Calculated properties

r2SCAN+rVV10 run on B2 RuAl (Pm-3m) finished: unit cell volume = 26.45 Å³, number of formula units Z = 1
GAM run on RhBiSe (P213) finished: unit cell volume (Z = 4) = 276.0 Å³
GGA-PBEsol run on RbZn2I5 (C2, #5) finished: unit cell volume (16 atoms) = 634.6 Å³, volume per atom = 39.67 Å³
r2SCAN+SOC run on Zr4TaN4 (I4/m, #87) finished: unit cell volume = 232.9 Å³, number of atoms in the cell = 18, volume per atom = 12.94 Å³
r2SCAN+U run on Fe2F5 (C2, #5) finished: unit cell volume = 363.2 Å³, number of formula units Z = 4
r²SCAN run on Sr4Au (P2/m) finished: unit cell volume = 243.2 Å³, number of formula units Z = 1
HSE run on Ca8BiSbTe4Br2 (C222, #21) finished: unit cell volume (32 atoms) = 1030 Å³, volume per atom = 32.19 Å³
r2SCAN+U run on LiCr2TaO6 (R3, #146) finished: unit cell volume (hexagonal axes, 30 atoms) = 307.2 Å³, volume per atom = 10.24 Å³
r2SCAN+rVV10 run on paraelectric h-LuFeO3 finished: unit cell volume (10 atoms) = 119.9 Å³
GGA-PBEsol run on La3Al4Sn2 (C2/m, #12) finished: unit cell volume = 456.7 Å³, number of formula units Z = 2, volume per atom = 25.37 Å³
rev-vdW-DF2 run on Sc2SnGeSb2Te8 (Pm, #6) finished: unit cell volume (14 atoms) = 428.9 Å³, volume per atom = 30.63 Å³
r²SCAN run on UFe2Si2 (I4/mmm) finished: unit cell volume = 156.2 Å³, number of atoms in the cell = 10
PET-OMAD-S (machine-learned potential) run on Zn4Hg3Se3Te4 (R3m, #160) finished: unit cell volume (hexagonal axes, Z = 3) = 1185 Å³, volume per atom = 28.22 Å³
MEAM (force field) run on MnFe5Co2 (Cmm2) finished: unit cell volume = 185.9 Å³, number of atoms in the cell = 16, volume per atom = 11.62 Å³
GGA-PBEsol run on TiWNi2Al4 (Pmm2, #25) finished: unit cell volume = 109.9 Å³, number of atoms in the cell = 8
r²SCAN run on OsAl2 (I4/mmm) finished: unit cell volume = 82.80 Å³, number of atoms in the cell = 6, volume per atom = 13.80 Å³
SevenNet-l3i5 (machine-learned potential) run on Nb4VCu5 (P4/mmm, #123) finished: unit cell volume (Z = 1) = 145.6 Å³
r2SCAN+rVV10 run on Na2BaSnS4 (I-42d, #122) finished: unit cell volume = 806.7 Å³, number of atoms in the cell = 32, volume per atom = 25.21 Å³
GGA-PBEsol run on ZnSnAsP (I212121) finished: unit cell volume = 377.3 Å³, number of atoms in the cell = 16
SOGGA11 run on CrVO4-type GaPO4 (Cmcm) finished: unit cell volume = 265.3 Å³, number of formula units Z = 4
r²SCAN run on HfTi2Co4As4 (Pm) finished: unit cell volume (Z = 1) = 162.4 Å³
DFT-LDA run on Tl2NiCl5 (I4mm, #107) finished: unit cell volume (16 atoms) = 391.5 Å³
r2SCAN+rVV10 run on CoSc7Br12 (R-3, #148) finished: unit cell volume (hexagonal axes) = 1573 Å³, number of formula units Z = 3, volume per atom = 26.21 Å³
AM05 run on orthorhombic Cu2GeSe3 finished: unit cell volume (Z = 2) = 265.6 Å³